Q: What does r²SCAN give for BiCdSn in C2/m?
A: The total magnetic moment is 0.00 μB per formula unit.

Q: What does r2SCAN+rVV10 give for Br5LaTl2 in Pnma?
A: The total magnetic moment is 0.00 μB per formula unit.

Q: What does r²SCAN give for FeNiPt2 in P3m1 (remark: another spin order may be lower)?
A: The total magnetic moment is 4.21 μB per formula unit.

Q: What does r²SCAN give for Al5CoFe4 in P4/mmm?
A: The total magnetic moment is 0.00 μB per formula unit.

Q: What does r²SCAN give for Al5Co2 in P63/mmc?
A: The total magnetic moment is 0.00 μB per formula unit.

Task: estimate the r²SCAN result for LiCeIrH6 in F-43m.
Answer: total magnetic moment 0.00 μB per formula unit

Task: estimate the r²SCAN result for CsGe2Ir5Sc in P4/mmm.
Answer: total magnetic moment 0.00 μB per formula unit

Q: What does GGA-PBE give for Cs2SrSn4 in Cmcm?
A: The total magnetic moment is 0.00 μB per formula unit.

Q: What does r²SCAN give for Co2PS3 in P21?
A: The total magnetic moment is 1.00 μB per formula unit.

Q: What does r²SCAN give for Al4Mn3Si2 in C2?
A: The total magnetic moment is 0.69 μB per formula unit.

Q: What does GGA-PBEsol give for Co3SnY2 in P63/mmc?
A: The total magnetic moment is 0.00 μB per formula unit.

Q: What does r²SCAN give for LiSrH2I in I4mm?
A: The total magnetic moment is 0.00 μB per formula unit.

Task: estimate the r²SCAN result for Ca4P2S in Cmmm.
Answer: total magnetic moment 0.00 μB per formula unit

Task: estimate the PBE+U result for HgFeF4 in I4/mcm.
Answer: total magnetic moment 0.00 μB per formula unit

Q: What does r²SCAN give for Gd2Zr2O7 in Fd-3m?
A: The total magnetic moment is 0.00 μB per formula unit.

Task: estimate the r2SCAN+rVV10 result for CsSi2P3 in P-4m2.
Answer: total magnetic moment 0.00 μB per formula unit